PBEsol predicts that Cu<sub>2</sub>Ru<sub>3</sub>O<sub>8</sub> in #12 (remark: other calculations of this phase find no net moment) has a total magnetic moment per formula unit of 1.33 μ_B. r²SCAN+rVV10 gives La(CN2)F in Cmcm a total magnetic moment per formula unit of 0.00 μ_B. r²SCAN gives CaSiP2 in I-42d a total magnetic moment per formula unit of 0.00 μ_B. r²SCAN predicts that dicalcium ferrite in #62 has a total magnetic moment per formula unit of 0.00 μ_B.